Calculated properties

| Crystal | Symmetry | Theory | Electron mass (along c) [m_e] | Electron mass (along b) [m_e] | Electron mass (along a) [m_e] |
|---|---|---|---|---|---|
| orthorhombic AgLiGeO3 | Pnma | r2SCAN meta-GGA | 0.27 | 0.51 | 0.61 |